First-principles data

Calculations on orthorhombic BiIn2TaO8 (space group Cmmm) with r2SCAN shifted to the HSE06 gap yield a theoretical absorption onset relative to the band gap of 0.58 eV, a threshold energy for direct absorption of 10 per micrometer of 3.08 eV, an α at 589 nm (direct transitions only) of 0.068 per μm and an ideal solar cell efficiency for a 0.5 μm thick absorber with direct absorption only of 12.5 %.

Calculations on trigonal Na2ThAs2 (space group P-3m1) with r2SCAN+rVV10 shifted to the HSE06 gap yield a theoretical absorption onset relative to the band gap of 0.29 eV, a threshold energy for direct absorption of 10 per micrometer of 2.21 eV, an α at 589 nm (direct transitions only) of 1.7 per μm and an ideal solar cell efficiency for a 0.5 μm thick absorber with direct absorption only of 17.2 %.

With r2SCAN shifted to the HSE06 gap, we obtain for monoclinic CsUBS4 (space group P21/m) a theoretical absorption onset relative to the band gap of 0.02 eV, a threshold energy for direct absorption of 10 per micrometer of 3.38 eV, an α at 589 nm (direct transitions only) of 0.00 per μm and an ideal solar cell efficiency for a 0.5 μm thick absorber with direct absorption only of 18.4 %.

Calculations on Tl2Pb3US6 (space group C2/m) with r2SCAN+rVV10 shifted to the HSE06 gap yield a theoretical absorption onset relative to the band gap of 0.63 eV, a threshold energy for direct absorption of 10 per micrometer of 3.15 eV, an α at 589 nm (direct transitions only) of 0.63 per μm and an ideal solar cell efficiency for a 0.5 μm thick absorber with direct absorption only of 12.4 %.

With r2SCAN shifted to the HSE06 gap, we obtain for monoclinic SrAg2TeO6 (space group P21/c) a theoretical absorption onset relative to the band gap of 0.06 eV, a threshold energy for direct absorption of 10 per micrometer of 1.74 eV and an ideal solar cell efficiency for a 0.5 μm thick absorber with direct absorption only of 27.2 %.

With r2SCAN+rVV10 shifted to the HSE06 gap, we obtain for trigonal SrMg2Bi2 (space group P-3m1) a theoretical absorption onset relative to the band gap of 0.10 eV, a threshold energy for direct absorption of 10 per micrometer of 2.24 eV, an α at 589 nm (direct transitions only) of 7.0 per μm and an ideal solar cell efficiency for a 0.5 μm thick absorber with direct absorption only of 29.5 %.

With r2SCAN shifted to the HSE06 gap + SOC, we obtain for rhombohedral PbGa2I6 (space group R3) a theoretical absorption onset relative to the band gap of 0.08 eV, a threshold energy for direct absorption of 10 per micrometer of 2.76 eV, an α at 589 nm (direct transitions only) of 0.00 per μm and an ideal solar cell efficiency for a 0.5 μm thick absorber with direct absorption only of 11.8 %.

With r2SCAN+rVV10 shifted to the HSE06 gap, we obtain for Rb2EuMgBi2 (space group P-4m2) a theoretical absorption onset relative to the band gap of 0.31 eV, a threshold energy for direct absorption of 10 per micrometer of 1.37 eV, an α at 589 nm (direct transitions only) of 8.6 per μm and an ideal solar cell efficiency for a 0.5 μm thick absorber with direct absorption only of 26.0 %.

Calculations on rhombohedral Tl3CeBi3S8 (space group R-3m) with r2SCAN+rVV10 shifted to the HSE06 gap yield a theoretical absorption onset relative to the band gap of 0.48 eV, a threshold energy for direct absorption of 10 per micrometer of 2.75 eV, an α at 589 nm (direct transitions only) of 3.2 per μm and an ideal solar cell efficiency for a 0.5 μm thick absorber with direct absorption only of 19.8 %.

With r2SCAN+rVV10 shifted to the HSE06 gap, we obtain for trigonal RaSr2Po3 (space group P-3m1) a theoretical absorption onset relative to the band gap of 0.14 eV, a threshold energy for direct absorption of 10 per micrometer of 2.68 eV, an α at 589 nm (direct transitions only) of 0.00 per μm and an ideal solar cell efficiency for a 0.5 μm thick absorber with direct absorption only of 14.9 %.

Calculations on BaCuO2 (space group Cmcm) with r2SCAN shifted to the HSE06 gap yield a theoretical absorption onset relative to the band gap of 0.19 eV, a threshold energy for direct absorption of 10 per micrometer of 3.26 eV, an α at 589 nm (direct transitions only) of 0.00 per μm and an ideal solar cell efficiency for a 0.5 μm thick absorber with direct absorption only of 2.5 %.

Calculations on tetragonal ZrP2S6 (space group P42/m) with r2SCAN shifted to the HSE06 gap yield a theoretical absorption onset relative to the band gap of 0.35 eV, a threshold energy for direct absorption of 10 per micrometer of 2.98 eV, an α at 589 nm (direct transitions only) of 0.00 per μm and an ideal solar cell efficiency for a 0.5 μm thick absorber with direct absorption only of 5.5 %.

Calculations on tetragonal Hf2Pd2InBi (space group I-42d) with r2SCAN shifted to the HSE06 gap yield a theoretical absorption onset relative to the band gap of 0.52 eV, a threshold energy for direct absorption of 10 per micrometer of 1.41 eV, an α at 589 nm (direct transitions only) of 48 per μm and an ideal solar cell efficiency for a 0.5 μm thick absorber with direct absorption only of 9.0 %.

Calculations on orthorhombic La2Th2S7 (space group Imm2) with r2SCAN shifted to the HSE06 gap yield a theoretical absorption onset relative to the band gap of 1.20 eV, a threshold energy for direct absorption of 10 per micrometer of 3.26 eV, an α at 589 nm (direct transitions only) of 0.35 per μm and an ideal solar cell efficiency for a 0.5 μm thick absorber with direct absorption only of 8.7 %.

Calculations on triclinic K2UBrCl6 (space group P1) with r2SCAN+U shifted to the HSE06 gap yield a theoretical absorption onset relative to the band gap of 0.05 eV, an α at 589 nm (direct transitions only) of 2.6 per μm and an ideal solar cell efficiency for a 0.5 μm thick absorber with direct absorption only of 21.0 %.

Calculations on trigonal La6MgGe2Se14 (space group P3) with r2SCAN+rVV10 shifted to the HSE06 gap yield a theoretical absorption onset relative to the band gap of 0.50 eV, a threshold energy for direct absorption of 10 per micrometer of 2.94 eV, an α at 589 nm (direct transitions only) of 0.00 per μm and an ideal solar cell efficiency for a 0.5 μm thick absorber with direct absorption only of 7.6 %.

Calculations on rhombohedral TlCeTe2 (space group R-3m) with r2SCAN+rVV10 shifted to the HSE06 gap yield a theoretical absorption onset relative to the band gap of 0.49 eV, a threshold energy for direct absorption of 10 per micrometer of 2.69 eV, an α at 589 nm (direct transitions only) of 1.7 per μm and an ideal solar cell efficiency for a 0.5 μm thick absorber with direct absorption only of 19.7 %.

Calculations on triclinic HgMoCl6 (space group P-1) with r2SCAN+U+rVV10 shifted to the HSE06 gap yield a theoretical absorption onset relative to the band gap of 0.04 eV, a threshold energy for direct absorption of 10 per micrometer of 2.79 eV, an α at 589 nm (direct transitions only) of 1.1 per μm and an ideal solar cell efficiency for a 0.5 μm thick absorber with direct absorption only of 22.0 %.

Calculations on RbLi2ScSb2 (space group P-3m1) with r2SCAN+rVV10 shifted to the HSE06 gap yield a theoretical absorption onset relative to the band gap of 0.18 eV, a threshold energy for direct absorption of 10 per micrometer of 1.26 eV, an α at 589 nm (direct transitions only) of 32 per μm and an ideal solar cell efficiency for a 0.5 μm thick absorber with direct absorption only of 26.5 %.

With r2SCAN+rVV10 shifted to the HSE06 gap, we obtain for C13H14N2O6 (space group P1) a theoretical absorption onset relative to the band gap of 0.00 eV, a threshold energy for direct absorption of 10 per micrometer of 2.41 eV, an α at 589 nm (direct transitions only) of 0.00 per μm and an ideal solar cell efficiency for a 0.5 μm thick absorber with direct absorption only of 14.3 %.

Calculations on Rb3YPu2Se6 (space group C2/m) with r2SCAN+rVV10 shifted to the HSE06 gap yield a theoretical absorption onset relative to the band gap of 0.21 eV, a threshold energy for direct absorption of 10 per micrometer of 3.77 eV, an α at 589 nm (direct transitions only) of 0.00 per μm and an ideal solar cell efficiency for a 0.5 μm thick absorber with direct absorption only of 7.5 %.

With r2SCAN shifted to the HSE06 gap, we obtain for orthorhombic LiSrCeS3 (space group Pnma) a theoretical absorption onset relative to the band gap of 0.09 eV, a threshold energy for direct absorption of 10 per micrometer of 4.75 eV, an α at 589 nm (direct transitions only) of 0.00 per μm and an ideal solar cell efficiency for a 0.5 μm thick absorber with direct absorption only of 5.3 %.